monoclinic C12H8CuN4S2 (C2/c) by r2SCAN+rVV10 => mean atoms-in-molecules (AIM) basin volume for Cu 11.1 Å^3, mean atoms-in-molecules (AIM) basin volume for C 10.2 Å^3, mean atoms-in-molecules (AIM) basin volume for N 14.8 Å^3, mean atoms-in-molecules (AIM) basin volume for H 6.0 Å^3, mean atoms-in-molecules (AIM) basin volume for S 33.1 Å^3
tetragonal GaO6RhTa (P4_2nm) by DFT (r2SCAN) => mean atoms-in-molecules (AIM) basin volume for Ga 6.9 Å^3, mean atoms-in-molecules (AIM) basin volume for Rh 10.8 Å^3, mean atoms-in-molecules (AIM) basin volume for Ta 9.0 Å^3, mean atoms-in-molecules (AIM) basin volume for O 11.7 Å^3